First-principles data

Mg3ZnO4 (space group Pm-3m, cubic) by rigid-ion Morse (force field) => unit cell volume 75.28 Å³, number of formula units Z 1
NaCl-type BaSe by r²SCAN => unit cell volume (8 atoms) 293.4 Å³, volume per atom 36.68 Å³
Cd3S2Te (space group I-4m2, tetragonal) by r²SCAN+D3(BJ) => unit cell volume (Z = 2) 335.2 Å³, volume per atom 27.93 Å³
Mn2NbS6 (space group C2/m, monoclinic) by r²SCAN => unit cell volume (18 atoms) 358.0 Å³
Rb3Ge2Cl7 (space group I4/mmm, tetragonal) by r²SCAN+rVV10 => unit cell volume (24 atoms) 710.4 Å³
MoIr3Al2 (space group P4/mmm) by GGA-PBEsol => unit cell volume 82.66 Å³, number of formula units Z 1
ordered Hg0.5Mg0.5Se0.5Te0.5 (space group R3m, rhombohedral) by DFT-LDA => unit cell volume (hexagonal axes, 12 atoms) 352.6 Å³
KYSn2O6 (space group P4/mmm, tetragonal) by r²SCAN => unit cell volume (Z = 1) 130.4 Å³
pyrochlore Y2Pt2O7 by HSE => unit cell volume (88 atoms) 1044 Å³, volume per atom 11.86 Å³
Zr2Hf2Ge3 (space group C2/m, monoclinic) by r²SCAN => unit cell volume 300.4 Å³, number of atoms in the cell 14, volume per atom 21.46 Å³
RbFeIrO6 (space group C2, monoclinic) by r²SCAN+U => unit cell volume (18 atoms) 286.0 Å³, volume per atom 15.89 Å³
WCuSi (space group Pnma, orthorhombic) by r²SCAN => unit cell volume 156.7 Å³, number of atoms in the cell 12, volume per atom 13.06 Å³
BaMn2Sb2 (space group I4/mmm, tetragonal) by PET-OMat-S (machine-learned potential) (remark: doubtful: it relaxed to a cell whose proportions differ from the given one's by over 8%) => unit cell volume (10 atoms) 269.2 Å³
CsAgCl2 (space group R-3m, rhombohedral) by MACE-MPA-0 (machine-learned potential) => unit cell volume (hexagonal axes, Z = 3) 583.7 Å³
LuPb2AsO6 (space group P4/mmm, tetragonal) by r²SCAN => unit cell volume 135.1 Å³, number of formula units Z 1
CeRh2P2 (space group P4/nmm, tetragonal) by r²SCAN => unit cell volume 164.6 Å³, number of formula units Z 2, volume per atom 16.46 Å³
Sr2Pt2Al (space group C2/c, monoclinic) by r²SCAN => unit cell volume (20 atoms) 475.2 Å³, volume per atom 23.76 Å³
Mg2CdGeS4 (space group Cm) by rev-vdW-DF2 => unit cell volume (16 atoms) 304.5 Å³
Cu6SnO8 (space group Fm-3m, cubic) by GGA-PBEsol => unit cell volume 762.7 Å³, number of formula units Z 4
Li5S2Cl (space group P21/c, monoclinic) by r²SCAN => unit cell volume (32 atoms) 523.5 Å³
CsRbCa2I6 (space group P4/mmm, tetragonal) by PET-OMat-S+D3(BJ) (machine-learned potential) => unit cell volume 453.6 Å³, number of formula units Z 1, volume per atom 45.36 Å³
Mo3PtGeSi3 (space group P4mm) by GGA-PBEsol => unit cell volume 112.3 Å³, number of atoms in the cell 8
Fe2CoPt2Ni3 (space group C2/m, monoclinic) by MACE-MPA-0 (machine-learned potential) => unit cell volume 202.4 Å³, number of atoms in the cell 16
Al4Se3STe2 (space group Cm, monoclinic) by MS0 => unit cell volume 571.3 Å³, number of formula units Z 2, volume per atom 28.56 Å³
MgMn2NP (space group Cmcm, orthorhombic) by r²SCAN => unit cell volume (Z = 4) 224.1 Å³
Ir2CoNiAl4 (space group P4/mmm) by GGA-PBEsol => unit cell volume 100.9 Å³, number of atoms in the cell 8
ordered MgSi0.5Ge0.5As2 (space group I-4, tetragonal) by B1WC => unit cell volume 377.6 Å³, number of atoms in the cell 16, volume per atom 23.60 Å³
V3Mo (space group Fm-3m, cubic) by r²SCAN => unit cell volume (Z = 4) 221.5 Å³, volume per atom 13.84 Å³
ThFeAl (space group P-62m, hexagonal) by r²SCAN => unit cell volume 179.8 Å³, number of formula units Z 3
MgZnGeO4 (space group Cm) by GGA-PBEsol => unit cell volume 157.3 Å³, number of atoms in the cell 14
ilmenite-type NiMnO3 by PBE+U => unit cell volume (hexagonal axes, 30 atoms) 298.8 Å³
Hf3Se2 (space group I4/mmm, tetragonal) by rVV10 => unit cell volume 220.1 Å³, number of atoms in the cell 10